Compound, Symmetry, Method, Result, experiment
TlSb(SO4)2, "P-3, trigonal", r²SCAN, energy above hull 34 meV/atom; cohesive energy 4.14 eV/atom; density 4.57 g/cm³; formation energy with spin-orbit coupling -1.345 eV/atom, -
ZnRu2O6, "P42/mnm, tetragonal", r²SCAN, energy above hull 0.0 meV/atom; cohesive energy 4.65 eV/atom; density 6.31 g/cm³, -
K2SrPbO4, "P2/m, monoclinic", r²SCAN, energy above hull 12 meV/atom; cohesive energy 3.99 eV/atom; density 5.38 g/cm³; formation energy with spin-orbit coupling -1.753 eV/atom, -
CsRb3Ag2As2, "Pm, monoclinic", r2SCAN+rVV10, energy above hull 5 meV/atom; cohesive energy 2.43 eV/atom; density 4.75 g/cm³, -
lead pyrophosphate, "P-1, triclinic", r²SCAN, energy above hull 0.0 meV/atom; cohesive energy 5.08 eV/atom; density 6.29 g/cm³; formation energy with spin-orbit coupling -2.074 eV/atom, density = 6.52 g/cm³
C10H30N4NiO6, "P-1, triclinic", r2SCAN+rVV10, energy above hull 59 meV/atom; cohesive energy 4.17 eV/atom; density 1.52 g/cm³, -
CsCeF5, "P21/c, monoclinic", r²SCAN, energy above hull 0.0 meV/atom; cohesive energy 5.09 eV/atom; density 5.04 g/cm³, -
Fr2NiCl5, "P4/mmm, tetragonal", r2SCAN+U+rVV10, energy above hull 85 meV/atom; density 4.33 g/cm³; formation energy with spin-orbit coupling -1.484 eV/atom, -
KBiHgBr6, P312, r2SCAN+rVV10, energy above hull 36 meV/atom; cohesive energy 2.43 eV/atom; density 4.85 g/cm³; formation energy with spin-orbit coupling -0.923 eV/atom, -
RbCuCoCl4, "P21/m, monoclinic", r2SCAN+U+rVV10, energy above hull 62 meV/atom; density 3.36 g/cm³, -
magnesium metaborate, "Pbcn, orthorhombic", r²SCAN, energy above hull 69 meV/atom; cohesive energy 6.33 eV/atom; density 2.69 g/cm³, -
Ca3AlSb3, "Pnma, orthorhombic", r2SCAN+rVV10, energy above hull 0.0 meV/atom; cohesive energy 3.70 eV/atom; density 4.15 g/cm³; formation energy with spin-orbit coupling -1.020 eV/atom, density = 4.14 g/cm³ (theoretical density from unit cell)
cubic CsGeBr3, Pm-3m, r2SCAN+rVV10, energy above hull 8 meV/atom; cohesive energy 3.09 eV/atom; density 4.46 g/cm³, -
PbMg6O8, "Fm-3m, cubic", r²SCAN, energy above hull 121 meV/atom; cohesive energy 4.85 eV/atom; density 5.00 g/cm³; formation energy with spin-orbit coupling -2.445 eV/atom, -
C11H15NO3, P-1, r2SCAN+rVV10, energy above hull 146 meV/atom; cohesive energy 4.73 eV/atom; density 1.40 g/cm³, -
Rb3Ce3HfS8, "R-3m, rhombohedral", r2SCAN+rVV10, energy above hull 23 meV/atom; cohesive energy 5.18 eV/atom; density 4.09 g/cm³; formation energy with spin-orbit coupling -2.051 eV/atom, -